compound  symmetry  system  theory  result
AlPd  -  (110) thin film, about 10 Å thick, with gallium in place of the outermost aluminum  GGA-PBEsol  work function φ 4.71 eV
InScY2N4  Pmm2  -  r²SCAN  unit-cell edge length a 4.777 Å; lattice constant b 4.791 Å; lattice parameter c 9.377 Å
BiMgO5P  P21/c  -  r²SCAN  electron polaron coupling constant α 4.02; electron-polaron binding energy E_b 238 meV; electron polaron mass 3.9 m_0; hole–LO-phonon Fröhlich coupling α_h 6.04; averaged LO-phonon energy E_LO 56 meV
Sr2Li2Ge3  Cmcm  -  r²SCAN  Sr-4d N(E_F) per eV per Sr atom 0.37; Ge-4s N(E_F) per eV per Ge atom 0.014; Ge-4p N(E_F) per eV per Ge atom 0.61